Simulation summary

Q: What does DFT-r2SCAN give for MoFeGa6 intermetallic (P41212)?
A: The maximum local moment m_max is 1.84 μ_B, the saturation magnetisation μ_0M_s is 0.00 T and the energy change from FM to the most stable non-FM ordering is -11 meV per magnetic atom.

Task: estimate the r2SCAN+U result for Fe3VO6 (iron vanadium oxide) (C2).
Answer: maximum local moment m_max 3.91 μ_B and saturation magnetisation μ_0M_s 0.21 T

Task: estimate the DFT-r2SCAN result for MnFeP2 (manganese iron phosphide) (Pmn21) (remark: the magnetic order is undecided).
Answer: maximum local moment m_max 2.34 μ_B, saturation magnetisation μ_0M_s 0.25 T, absolute value of the spin polarization at EF 88 % and energy change from FM to the most stable non-FM ordering -39 meV per magnetic atom

Task: estimate the DFT-r2SCAN result for NaMnTiF6 (sodium manganese titanium fluoride) (P312).
Answer: maximum local moment m_max 4.21 μ_B, saturation magnetisation μ_0M_s 0.00 T and energy change from FM to the most stable non-FM ordering -2 meV per magnetic atom

Q: What does DFT-PBE give for LaCoSi (lanthanum cobalt silicide) (P4/nmm)?
A: The maximum local moment m_max is 0.41 μ_B, the saturation magnetisation μ_0M_s is 0.06 T, the absolute value of the spin polarization at EF is 36 % and the energy change from FM to the most stable non-FM ordering is 1 meV per magnetic atom.

Q: What does DFT-r2SCAN give for Yb2SnF6 (ytterbium tin fluoride) (R-3m)?
A: The maximum local moment m_max is 0.54 μ_B, the saturation magnetisation μ_0M_s is 0.00 T and the absolute value of the spin polarization at EF is 0.0 %.

Q: What does DFT-r2SCAN give for CrK3O8 (I-42m) (remark: the magnetic order is undecided)?
A: The maximum local moment m_max is 1.05 μ_B, the saturation magnetisation μ_0M_s is 0.07 T and the energy change from FM to the most stable non-FM ordering is 0.0 meV per magnetic atom.

Q: What does r2SCAN+rVV10 give for Ba2Cl2CuO2 (P21/m)?
A: The maximum local moment m_max is 0.49 μ_B, the saturation magnetisation μ_0M_s is 0.00 T and the energy change from FM to the most stable non-FM ordering is -88 meV per magnetic atom.

Q: What does DFT-PBE give for MgMn3Co3P4 (P-6m2)?
A: The maximum local moment m_max is 1.75 μ_B, the saturation magnetisation μ_0M_s is 0.00 T, the absolute value of the spin polarization at EF is 0.0 % and the energy change from FM to the most stable non-FM ordering is -30 meV per magnetic atom.

Task: estimate the r2SCAN+U result for Ra3Fe2O7 (Ccce).
Answer: maximum local moment m_max 3.32 μ_B, saturation magnetisation μ_0M_s 0.51 T and energy change from FM to the most stable non-FM ordering 2 meV per magnetic atom

Task: estimate the r2SCAN+U result for CaNiPt3O8 (calcium nickel platinum oxide) (R-3m).
Answer: maximum local moment m_max 1.72 μ_B, saturation magnetisation μ_0M_s 0.00 T and energy change from FM to the most stable non-FM ordering -1 meV per magnetic atom

Q: What does r2SCAN+U give for zircon-type CeO4V (remark: the magnetic order is undecided)?
A: The maximum local moment m_max is 0.91 μ_B, the saturation magnetisation μ_0M_s is 0.00 T and the energy change from FM to the most stable non-FM ordering is -1 meV per magnetic atom.